DFT results

LDA run on Mg6MnO8 [Fm-3m], neutral O vacancy (5-fold site), 30-atom cell finished: net spin moment of the cell = 5.998 μB, largest spin moment on one atom = 2.990 μB
r2SCAN run on Li₂BrI [Cm, monoclinic], selenium at the bromine position (site 1 of 2), 1 of 12 replaced finished: net spin moment of the cell = 1 μB, largest spin moment on one atom = 0.556 μB
r2SCAN run on ilmenite zinc metastannate, cobalt at the zinc position, 7.14% Co substitution finished: net spin moment of the cell = 3 μB, largest spin moment on one atom = 2.633 μB
r2SCAN run on MoSSe, phosphorus at the selenium position in a sheet, 1 of 12 replaced finished: net spin moment of the cell = 1 μB, largest spin moment on one atom = 0.252 μB